DFT results

compound & space group & case & functional & total magnetic moment per atom [μB per atom] \\
\hline
CaFeOS & P21 & -1.2% biaxial strain parallel to (100) & LDA & 0.00 \\